{"compound": "GaP(110) (F-43m) deposited on GaAs(110) (F-43m)", "method": "r²SCAN+rVV10 with dielectric-dependent hybrid r²SCAN band edges", "remark": "this method missed its lab check", "conduction offset (film less substrate) [eV]": 0.39}
{"compound": "GeTe(11-20) (R3m) deposited on AlInAs2(001) (P-4m2) [zincblende (100)]", "method": "r²SCAN+rVV10 with HSE06 band edges", "conduction offset (film less substrate) [eV]": -0.19}
{"compound": "InP(110) (F-43m) deposited on Ge(110) (Fd-3m)", "observed": "the interface of Ge with InP: conduction band offset = 0.04 eV (Ge's edge is the higher, (110) face, amorphous Ge on InP(110), photoemission)", "method": "r²SCAN+rVV10 with HSE06 band edges", "remark": "this method missed its lab check", "conduction offset (film less substrate) [eV]": -0.20}
{"compound": "Mg3Nb6O11(11-20) (P-3m1) deposited on GeTe(11-20) (R3m)", "method": "r²SCAN+rVV10 with HSE06 band edges", "conduction offset (film less substrate) [eV]": 0.39}
{"compound": "Fm-3m PbS(110) on Pn-3m Cu2O(110)", "method": "r²SCAN+rVV10 with HSE06 band edges", "conduction offset (film less substrate) [eV]": -1.33}
{"compound": "GeTe(11-20) (R3m) deposited on ZrSe2(0001) (P-3m1)", "method": "r²SCAN+rVV10 with HSE06 band edges", "conduction offset (film less substrate) [eV]": 0.45}
{"compound": "I-42d ZnGeP2(101) on I-42d CuGaSe2(101), fit 2", "method": "r²SCAN+rVV10 with HSE06 band edges", "remark": "this method missed its lab check", "conduction offset (film less substrate) [eV]": 0.62}